First-principles data

formula & symmetry & functional & result \\
\hline
monoclinic HfTiO4 & C2/m & MACE-MPA-0 (machine-learned potential) & cell volume (24 atoms) 315.2 Å³ \\
trigonal HgZn5Se2Te4 & P3m1 & r²SCAN & cell volume (Z = 1) 331.9 Å³ \\
CsLi2Ba2MgF9 & P63/mmc & r²SCAN & cell volume 408.3 Å³; number of formula units Z 2 \\
Pb2CdSSe2 & P-3m1 & GGA-PBEsol & cell volume 152.2 Å³; number of formula units Z 1 \\
rhombohedral MgSn2Zn2O5 & R3m & r²SCAN & cell volume (hexagonal axes) 428.4 Å³; number of atoms in the cell 30 \\
monoclinic SrZnInCdGa & C2 & GGA-PBEsol & cell volume 230.6 Å³; number of atoms in the cell 10; volume per atom 23.06 Å³ \\
Si & - & GGA-PBEsol & cell volume 160.6 Å³; number of atoms in the cell 8 \\
trigonal Mg2Ga2S5 & P-3m1 & HSE06+D3 & cell volume (Z = 1) 180.2 Å³ \\